Calculated properties

monoclinic La2Ni2O5 (No. 15)
functional: r²SCAN+U
formation energy from the elements: -2.55 eV per atom

orthorhombic NbCoSi (No. 62)
functional: r²SCAN+rVV10
formation energy from the elements: -0.72 eV per atom

triclinic Yb4Zr3O12 (No. 1)
functional: DFT-r2SCAN
formation energy from the elements: -3.62 eV per atom

monoclinic Ca2AuAl (No. 11)
functional: DFT-r2SCAN
formation energy from the elements: -0.54 eV per atom

tetragonal BaSrTi2Sn4O12 (No. 107)
functional: DFT-PBEsol
formation energy from the elements: -2.32 eV per atom

tetragonal AgZn2InS4 (No. 121)
functional: DFT-HSE06
formation energy from the elements: -0.75 eV per atom

orthorhombic V4CrIr (No. 65)
functional: DFT-r2SCAN
formation energy from the elements: -0.33 eV per atom

Rb2SrBeH6 (Cmc21)
functional: DFT-r2SCAN
formation energy from the elements: -0.36 eV per atom

rhombohedral Sc4Ag2AuAl (No. 166)
functional: AM05
remark: doubtful: it includes the strain energy of another functional's geometry
formation energy from the elements: -0.46 eV per atom

triclinic YPSe3 (No. 2)
functional: r²SCAN+rVV10
formation energy from the elements: -1.09 eV per atom

Eu2CuTe4 (P-4m2)
functional: r²SCAN+rVV10
formation energy from the elements: -1.18 eV per atom

monoclinic GdCu11(PO4)4 (No. 6)
functional: DFT-r2SCAN
formation energy from the elements: -1.46 eV per atom

monoclinic Ta2O4(CO3) (No. 14)
functional: r²SCAN+rVV10
formation energy from the elements: -2.62 eV per atom

orthorhombic MnFe2Ge2 (No. 51)
functional: DFT-r2SCAN
formation energy from the elements: -0.05 eV per atom

orthorhombic SnCSi6 (No. 25)
functional: DFT-HSE06
formation energy from the elements: 0.28 eV per atom

orthorhombic YAu3In (No. 59)
functional: DFT-r2SCAN
formation energy from the elements: -0.61 eV per atom